At the DFT-PBE level, MgVOs₂C₄ (P4mm) shows a unit cell volume (8 atoms) of 94.92 Å³. According to r2SCANh, skutterudite iridium triantimonide has a unit cell volume of 801.9 Å³ and a number of atoms in the cell of 32.